Cr2Ba2KF11 in I4/mmm / r2SCAN+U / mean Bader charge (K) 0.94 e / mean Bader charge (Ba) 1.74 e / mean Bader charge (Cr) 2.04 e / mean Bader charge (F) -0.77 e
TlP4N7 in Pmn21 / DFT (r2SCAN) / mean Bader charge (Tl) 0.77 e / mean Bader charge (P) 3.63 e / mean Bader charge (N) -2.19 e
Nb3RuS6 in P6322 / DFT (r2SCAN) / mean Bader charge (Ru) 0.68 e / mean Bader charge (Nb) 1.56 e / mean Bader charge (S) -0.89 e
NiZr2Sc in Cmcm / DFT (r2SCAN) / mean Bader charge (Sc) 1.34 e / mean Bader charge (Zr) 0.29 e / mean Bader charge (Ni) -1.91 e
CoMo4V5 in P4/mmm / DFT (r2SCAN) / mean Bader charge (V) 0.70 e / mean Bader charge (Mo) -0.64 e / mean Bader charge (Co) -0.93 e
Chevrel-phase Mo6CeSe8 / DFT (r2SCAN) / mean Bader charge (Ce) 1.85 e / mean Bader charge (Mo) 0.82 e / mean Bader charge (Se) -0.85 e
Zr2IrZn6 in P-3m1 / DFT (r2SCAN) / mean Bader charge (Zr) 1.52 e / mean Bader charge (Ir) -1.47 e / mean Bader charge (Zn) -0.26 e
ZrZn2F8 in C2/m / DFT (r2SCAN) / mean Bader charge (Zn) 1.55 e / mean Bader charge (Zr) 2.90 e / mean Bader charge (F) -0.75 e
Sn2Cu3Ca in C2/m / DFT (r2SCAN) / mean Bader charge (Ca) 1.41 e / mean Bader charge (Cu) -0.26 e / mean Bader charge (Sn) -0.32 e
SnGaRbTe3 in Cmcm / r2SCAN+rVV10 / mean Bader charge (Rb) 0.79 e / mean Bader charge (Ga) 0.63 e / mean Bader charge (Sn) 0.75 e / mean Bader charge (Te) -0.72 e
USr2O4 in Pbam / r2SCAN+U / mean Bader charge (Sr) 1.57 e / mean Bader charge (U) 2.49 e / mean Bader charge (O) -1.41 e
AlCr4C2P in P-6m2 / DFT (r2SCAN) / mean Bader charge (Cr) 0.93 e / mean Bader charge (Al) 0.20 e / mean Bader charge (C) -1.52 e / mean Bader charge (P) -0.86 e
InNbTi6 in Pm-3 / DFT (r2SCAN) / mean Bader charge (Ti) 0.57 e / mean Bader charge (Nb) -1.73 e / mean Bader charge (In) -1.71 e
InAu8Sb2 in P-1 / DFT (r2SCAN) / mean Bader charge (Au) -0.26 e / mean Bader charge (In) 0.74 e / mean Bader charge (Sb) 0.65 e
Fe2ScP2 in I4/mmm / DFT (r2SCAN) / mean Bader charge (Sc) 1.63 e / mean Bader charge (Fe) 0.02 e / mean Bader charge (P) -0.83 e
KGd(CO3)2 in C2/c / DFT (r2SCAN) / mean Bader charge (K) 0.89 e / mean Bader charge (Gd) 2.29 e / mean Bader charge (C) 2.37 e / mean Bader charge (O) -1.32 e